zinc-blende AlAs, Te_As-V_Al complex; HSE06; defect magnetic moment μ in the q = -1 state: 1 μ_B; defect magnetic moment μ in the q = -2 state: 0 μ_B
InGaZnO4 (P2/m), Al on Ga's site next to Sn on In's site, an ordered alloy; HSE06; defect magnetic moment μ in the q = +1 state: 0 μ_B
corundum (Al2O3), C_Al-Ge_Al complex; HSE06 (remark: C_Al–Ge_Al(-4) can rearrange into a lower defect; C_Al–Ge_Al(-4) has rearranged away from the named sites; the host may rearrange around C_Al–Ge_Al(-4); C_Al–Ge_Al(-4) may not be converged); defect magnetic moment μ in the q = -4 state: 0 μ_B
Cu2O (Pn-3m), Mg on Cu's site next to N on O's site; HSE06 (remark: Mg_Cu–N_O(0) has rearranged away from the named sites); defect magnetic moment μ in the q = 0 state: 0 μ_B
HfZrO4 (Pc), W_Hf, an ordered alloy; HSE06 (remark: some electrons of W_Hf(-4) may be the host's own); defect magnetic moment μ in the q = -4 state: 0 μ_B
cubic BN, C_B-C_B complex; HSE06 (remark: some electrons of C_B–C_B(-4) may be the host's own; C_B–C_B(-4) may not be converged); defect magnetic moment μ in the q = -4 state: 0 μ_B
bixbyite In2O3 (Ia-3), C_O-H_i complex; HSE06 (remark: the host may rearrange around C_O–H_i(+3)); defect magnetic moment μ in the q = +3 state: 0 μ_B
m-ZrO2, Ca_Zr-Ca_Zr complex; HSE06 (remark: the host may rearrange around Ca_Zr–Ca_Zr(-2)); defect magnetic moment μ in the q = -2 state: 0 μ_B
beta-Si3N4, C_N-O_i complex; HSE06 (remark: the host may rearrange around C_N–O_i(-3)); defect magnetic moment μ in the q = -3 state: 0 μ_B
cassiterite (SnO2), Al_Sn-Ta_Sn complex; HSE06; defect magnetic moment μ in the q = +1 state: 1 μ_B; defect magnetic moment μ in the q = 0 state: 0 μ_B
monoclinic HfO2 (P21/c), Ba on Hf's site next to Si on Hf's site; HSE06 (remark: the host may rearrange around Ba_Hf–Si_Hf(0)); defect magnetic moment μ in the q = 0 state: 0 μ_B
4H-SiC, Cl_C-P_Si complex; HSE06 (remark: Cl_C–P_Si(+4) may not be converged); defect magnetic moment μ in the q = +4 state: 0 μ_B
rhombohedral perovskite LaAlO3, V_O; HSE06; defect magnetic moment μ in the q = +2 state: 0 μ_B; defect magnetic moment μ in the q = +1 state: 1 μ_B; defect magnetic moment μ in the q = 0 state: 0 μ_B
diamond cubic Si, Se_Si-Zn_Si complex; HSE06; defect magnetic moment μ in the q = +1 state: 1 μ_B; defect magnetic moment μ in the q = 0 state: 0 μ_B
Si2N2O (Cmc21), B on Si's site next to a vacancy of N; HSE06 (remark: B_Si–v_N can rearrange into a lower defect); defect magnetic moment μ in the q = 0 state: 0 μ_B; defect magnetic moment μ in the q = -2 state: 0 μ_B
low quartz (SiO2), Mg_Si-Li_i complex; HSE06 (remark: another spin is within 0.1 eV); defect magnetic moment μ in the q = +1 state: 2 μ_B